With sX-LDA, we obtain for HgSiS in Pmn21 a cell volume (Z = 2) of 128.9 Å³. Calculations on La2B2C3 in C2/m with r2SCAN yield a cell volume of 228.3 Å³ and a number of formula units Z of 2. With r2SCAN+U, we obtain for LiVTcO5 in P-1 a unit cell volume (16 atoms) of 192.5 Å³. Calculations on lanthanum copper oxyselenide (LaCuOSe) in P4/nmm with SCAN yield a unit-cell volume (Z = 2) of 143.7 Å³. With rev-vdW-DF2, we obtain for GeSi3C4 in Pmm2 a volume of the unit cell of 90.89 Å³ and a number of formula units Z of 1. Calculations on ZnSb2 in Pna21 with LDA yield a unit cell volume (12 atoms) of 357.8 Å³ and a volume per atom of 29.82 Å³. With r2SCAN+rVV10, we obtain for MnBrCl in C2/m a volume of the unit cell of 295.6 Å³, a number of atoms in the cell of 12 and a volume per atom of 24.63 Å³. With HSEsol, we obtain for B2 ruthenium monoaluminide a volume of the unit cell (2 atoms) of 25.79 Å³ and a volume per atom of 12.89 Å³.